* Cd3Te2Se in #9, Se-site F (F_Se), in the growth that favours it most: r²SCAN+rVV10 with HSE06 band edges formation energy with Fermi level in mid gap 1.04 eV
* Au6Zr2Mg in #12: r²SCAN interband ε2 (0.5 eV) 42, interband ε2 (0.75 eV) 33, interband ε2 (1 eV) 25, interband ε2 (1.25 eV) 22, interband ε2 (1.5 eV) 20, interband ε2 (2 eV) 19
* ZnCu6Ge in #187: r²SCAN resistivity times mean free path along worst axis 10.8 ×10⁻¹⁶ Ω m²
* RbTlCuAuI4 in C2, -0.5% uniaxial strain along [100]: HSE12s lowest optical phonon at the zone centre (negative if imaginary) 19.63 cm⁻¹